DFT results

When Ca4Au4Bi3As (#44) is calculated with r²SCAN, the formation enthalpy is -0.78 eV/atom.